{"formula": "cubic AlTi", "sg": "Fd-3m, cubic", "xc": "SevenNet-0 (machine-learned potential)", "softest optical mode frequency at q = 0 (negative if unstable) [cm-1]": 147.5}
{"formula": "La2Pt4Al3Ge", "sg": "P-4m2", "xc": "r2SCAN", "Pt–Al nearest-neighbor distance [Å]": 2.51, "Pt–Ge nearest-neighbor distance [Å]": 2.55, "La–Pt nearest-neighbor distance [Å]": 3.32}
{"formula": "Ti4Cr2Al3C3", "sg": "C2/c", "xc": "r2SCAN", "maximum local spin magnetic moment μ_spin within a sphere [μB]": 1.29, "E(best non-AM order) − E(best AM order) [meV per magnetic atom]": -80}
{"formula": "In2HfS3", "sg": "P21/m", "xc": "r2SCAN + spin-orbit coupling", "remark": "The undoped crystal's own electrons and holes change the coefficient by 10 μV/K or more up to 10¹⁹ per cm³ at 300 K, up to 10²⁰ at 600 K and up to 10²⁰ at 900 K, and the second set's often at heavier doping and lower temperature too. Those values, of which some even have their sign reversed, hang on the gap, and on giving electrons and holes the same relaxation time. r2SCAN usually makes a gap too narrow. HSE06 gives these bands a gap of 0.11 eV", "undoped Seebeck coefficient along the third-best conducting direction at 300 K [μV K⁻¹]": -80, "undoped Seebeck coefficient along the third-best conducting direction at 600 K [μV K⁻¹]": -73, "undoped Seebeck coefficient along the third-best conducting direction at 900 K [μV K⁻¹]": -82}
{"formula": "orthorhombic AlNTi3", "sg": "Cmcm, orthorhombic", "xc": "r2SCAN", "shear modulus [GPa]": 110, "elastic modulus [GPa]": 268, "lateral contraction ratio ν": 0.21, "volumetric mass density [g/cm^3]": 4.44, "hydrostatic bulk modulus [GPa]": 155, "universal anisotropy index A^U": 0.18}
{"formula": "Li6FeCl8", "sg": "I4/mmm", "xc": "GW (G0W0 from HSE06)", "calculated smallest direct gap [eV]": 5.38, "calculated E_g (with SOC) [eV]": 5.35, "spectral weight of the quasiparticle peak at the VBM": 0.76, "spectral weight of the quasiparticle peak at the CBM": 0.77}
{"formula": "rhombohedral AsISr2", "sg": "R-3m, rhombohedral", "xc": "HSE06", "calculated bandgap energy [eV]": 2.10}
{"formula": "triclinic Al2CaO6Si", "sg": "P1, triclinic", "xc": "r2SCAN", "elastic constant C11 [GPa]": 270, "elastic constant C12 [GPa]": 80.0, "elastic constant C13 [GPa]": 83.6, "elastic constant C22 [GPa]": 258, "elastic constant C23 [GPa]": 104, "elastic constant C33 [GPa]": 280}
{"formula": "monoclinic AsGe5Nb3", "sg": "C2, monoclinic", "xc": "HSE06", "density of states N(E) averaged over approximately E_F ± 0.2 eV [states/eV per atom]": 0.249}
{"formula": "monoclinic AlCa3N3", "sg": "P2_1/c, monoclinic", "case": "600 K", "xc": "r2SCAN", "cutoff frequency for 50% of the phonon heat transport [cm-1]": 73, "cutoff frequency for 90% of the phonon heat transport [cm-1]": 273}
{"formula": "tetragonal Co2Fe3NTi", "sg": "P4/mmm, tetragonal", "case": "dilute limit of Cu doping", "xc": "r2SCAN", "E_sol(Cu) [eV]": 0.42, "solution energy of Cu at the solubility limit [eV]": 0.42, "relaxation volume of the Cu solute [Å³]": -0.3, "heat of solution at saturation minus that from the element [eV]": 0.00}
{"formula": "TiVCr2N4", "sg": "Pmmm", "xc": "PBEsol", "remark": "doubtful: it relaxed to a cell whose proportions differ from the given one's by over 8%", "density of states N(E) averaged over approximately E_F ± 0.4 eV [states/eV per atom]": 0.581, "spin polarisation near the Fermi level [%]": 4.13, "largest on-site spin moment [μB]": 2.234}
{"formula": "orthorhombic AlCV3", "sg": "Cmcm, orthorhombic", "xc": "r2SCAN", "maximum ρλ over the transport axes [×10⁻¹⁶ Ω m²]": 43.7}
{"formula": "orthorhombic BaCu2O7Si2", "sg": "Pnma, orthorhombic", "case": "(0 0 1)-oriented surface, top layer 2 O, then BaO2 (out of BaSi2O2), O, 2 Si (out of BaSi2O2) and 2 Cu, from the bulk band edges", "xc": "HSE06", "valence band maximum below the vacuum level [eV]": 8.31}
{"formula": "tetragonal LaOF(001)/fcc Au(100) stack", "xc": "r2SCAN+rVV10", "remark": "this method missed its lab check", "total (electronic + ionic) dielectric constant of the film's bulk phase along the interface normal": 10.7, "high-frequency relative permittivity ε_∞ of the film's bulk crystal along the interface normal": 3.15}
{"formula": "LaCr2AmO6", "sg": "Pmc21", "xc": "r2SCAN+U", "energy above the ground-state hull [meV atom⁻¹]": 5, "volumetric mass density [g/cm^3]": 8.31, "formation energy with SOC [eV/atom]": -3.057}
{"formula": "tetragonal Ga3Ni12Ta", "sg": "P4/mmm, tetragonal", "xc": "r2SCAN", "Ta 5d PDOS per atom integrated over occupied states": 4.1, "E_F-referenced center of mass of the occupied Ta 5d partial DOS [eV]": -3.65, "Ni 3d PDOS per atom integrated over occupied states": 8.8, "E_F-referenced center of mass of the occupied Ni 3d partial DOS [eV]": -2.02, "Ga 4s PDOS per atom integrated over occupied states": 1.3, "E_F-referenced center of mass of the occupied Ga 4s partial DOS [eV]": -7.42}
{"formula": "CdZnS2", "sg": "P-4m2", "case": "holes", "xc": "HSE06 + spin-orbit coupling", "maximum power factor divided by relaxation time at 300 K [×10¹⁰ W/(m K² s)]": 12, "maximum power factor divided by relaxation time at 600 K [×10¹⁰ W/(m K² s)]": 42, "maximum power factor divided by relaxation time at 900 K [×10¹⁰ W/(m K² s)]": 77}
{"formula": "tetragonal Ba2HO3Sc", "sg": "P4/nmm, tetragonal", "xc": "r2SCAN", "EFG V_zz (Sc) [×10²¹ V/m²]": 4.52, "Sc-site field-gradient asymmetry parameter": 0.00, "Sc quadrupolar coupling magnitude [MHz]": 24.1, "max. NQR freq. (Sc) [MHz]": 5.16, "EFG V_zz (H) [×10²¹ V/m²]": 0.049, "H-site field-gradient asymmetry parameter": 0.00}
{"formula": "amorphous Zr47Mg30Ti23 oxide", "xc": "r2SCAN with HSE06's shift", "remark": "a learned potential made the glass", "calculated optical band gap (Tauc) [eV]": 4.410, "n at 633 nm": 2.095}
{"formula": "tetragonal O4SbSc", "sg": "I4_1md, tetragonal", "xc": "r2SCAN shifted to the HSE06 gap", "refractive index perpendicular to the c axis at 589 nm": 1.99, "n (E ∥ c, λ = 589 nm)": 2.08}
{"formula": "orthorhombic Al4CoCu3Ta4", "sg": "Amm2, orthorhombic", "case": "20 GPa", "xc": "PBEsol", "calculated bandgap energy [eV]": 0.00}
{"formula": "rhombohedral Ba8PtSr6", "sg": "R-3, rhombohedral", "xc": "r2SCAN", "net spin moment [μB per atom]": 0.09}
{"formula": "Na2LiCuTe2", "sg": "Ibam", "xc": "r2SCAN", "Cu–Te nearest-neighbor distance [Å]": 2.71, "Li–Te nearest-neighbor distance [Å]": 2.76, "Na–Te nearest-neighbor distance [Å]": 3.16}